Computed values

* hexagonal GaRuZr [No. 189]: r2SCAN density of electronic states at εF 0.72 per eV per atom
* orthorhombic ordered Ta1.5Nb1.5Sn [No. 25]: r2SCAN density of electronic states at εF 1.13 per eV per atom
* trigonal In3Pd2 [No. 164]: r2SCAN density of electronic states at εF 0.27 per eV per atom
* ScZr3 [Imm2]: r2SCAN density of electronic states at εF 0.77 per eV per atom
* NbCuGaAl [Pmmm]: r2SCAN density of electronic states at εF 0.22 per eV per atom
* rhombohedral Zn2Mg15La2 [No. 166]: r2SCAN density of electronic states at εF 0.41 per eV per atom
* hexagonal In3Ti2Hf3 [No. 193]: r2SCAN density of electronic states at εF 0.64 per eV per atom
* monoclinic Rh2Zr2Ge [No. 15]: r2SCAN density of electronic states at εF 0.58 per eV per atom
* VCuSn2 [P4/nmm]: r2SCAN density of electronic states at εF 0.46 per eV per atom
* Co3FeN4 [I-42m]: r2SCAN density of electronic states at εF 0.48 per eV per atom
* triclinic MnAgO3 [No. 2]: r²SCAN+U density of electronic states at εF 0.062 per eV per atom
* monoclinic PuAg2Rb3Cl9 [No. 12]: r²SCAN+U density of electronic states at εF 0.39 per eV per atom